According to MACE-MPA-0 (machine-learned potential), Mg2Lu2O5 (P63/mmc, no. 194) has an elastic constant C44 of 50.02 GPa, a Poisson's ratio (Hill average) of 0.314, a longitudinal speed of sound in a polycrystal of 5.458 km/s, a transverse speed of sound in a polycrystal of 2.841 km/s and an elastic Debye temperature of 395.9 K.
According to HSE06 hybrid DFT, a pair made of F replacing O and Y replacing Zr in zirconium silicate (I41/amd, no. 141) (remark: the host may rearrange around F_O–Y_Zr(-2)) has a metastable transition level above valence band (-1/-2) of 5.43 eV and a metastable transition level below conduction band (-1/-2) of 1.02 eV.
According to rigid-ion Morse (force field), BaZnO2 (P3121) (-1% uniaxial strain along [1-100]) has an energy relative to the unstrained cell of 0.388 meV/atom and a uniaxial stress, positive in tension of -0.711 GPa.
At the r2SCAN meta-GGA level, YScRh2Ga4 (Amm2) shows an interband ε2 (3 eV) of 12 and an interband ε2 (5 eV) of 8.9.